Computed values

When LiH3SO5 (P1) is calculated with a learned potential, harmonic, on a structure that the potential relaxed and DFT didn't, the MLIP ratio of the top to the bottom of the first phonon gap (1 if gapless) is 1.13, the EZP (ML potential) is 161.1 meV per atom and the vibrational entropy at 298 K from a machine-learning potential is 132 J/(mol K).
When CaB2O4 (orthorhombic) is measured, the heat capacity is 103.9 J/(mol K) (298 K). When CaB2O4 (C2/c) is calculated with a learned potential, harmonic, at constant volume, on a structure that the potential relaxed and DFT didn't, the harmonic vibrational heat capacity at T = 298 K using a machine-learning force field (MLFF) is 102.2 J/(mol K).